{"compound": "CaZr12C8O8", "space_group": "R-3m", "method": "r²SCAN", "volume of the unit cell (hexagonal axes) [Å³]": 1233, "number of formula units Z": 3}
{"compound": "CuZnO2", "space_group": "P3m1", "method": "MACE-MPA-0 (machine-learned potential)", "conventional cell volume (Z = 2) [Å³]": 96.43, "volume per atom [Å³]": 12.05}
{"compound": "Ti2Pt9Au", "space_group": "P4/mmm", "method": "r²SCAN", "cell volume V [Å³]": 183.7, "number of atoms in the cell": 12}
{"compound": "Ba2Sc2Au2TeSe5", "space_group": "Pm", "method": "PBEsol", "conventional cell volume [Å³]": 310.4, "number of atoms in the cell": 12, "volume per atom [Å³]": 25.86}
{"compound": "AgZn2I5", "space_group": "P1", "method": "rev-vdW-DF2", "conventional cell volume [Å³]": 294.6, "number of atoms in the cell": 8}
{"compound": "Ba2CaB2O6", "space_group": "R-3m", "method": "r²SCAN", "volume of the conventional unit cell (hexagonal axes, 33 atoms) [Å³]": 456.3}
{"compound": "Mg2CdZnO4", "space_group": "Pm", "method": "PBEsol", "cell volume [Å³]": 103.0, "number of atoms in the cell": 8}
{"compound": "La3Au2", "space_group": "I4/mmm", "method": "MS1", "cell volume V [Å³]": 281.2, "number of atoms in the cell": 10}
{"compound": "Si2GeSn", "space_group": "R3m", "method": "WC", "unit-cell volume (hexagonal axes) [Å³]": 287.8, "number of atoms in the cell": 12, "volume per atom [Å³]": 23.98}
{"compound": "Li2PtGa", "space_group": "F-43m", "method": "rSCAN", "cell volume V (Z = 4) [Å³]": 217.8, "volume per atom [Å³]": 13.62}
{"compound": "HgCd7Te8", "space_group": "F-43m", "method": "r2SCAN+rVV10", "unit-cell volume (64 atoms) [Å³]": 2218}
{"compound": "Zr2CrCo3", "space_group": "R-3m", "method": "r²SCAN", "unit cell volume (hexagonal axes) [Å³]": 260.8, "number of formula units Z": 3}
{"compound": "K2TaAlO6", "space_group": "Fm-3m", "method": "PBEsol", "cell volume V (40 atoms) [Å³]": 474.7, "volume per atom [Å³]": 11.87}
{"compound": "SnSiGe2", "space_group": "P3m1", "method": "PBEsol", "cell volume [Å³]": 99.71, "number of formula units Z": 1}
{"compound": "ScVGe4", "space_group": "F222", "method": "MACE-MPA-0 (machine-learned potential)", "volume of the conventional unit cell (Z = 4) [Å³]": 389.6}
{"compound": "yttrium oxytelluride", "space_group": "I4/mmm", "method": "PET-MAD-S 1.6 (machine-learned potential)", "conventional cell volume (Z = 2) [Å³]": 189.9}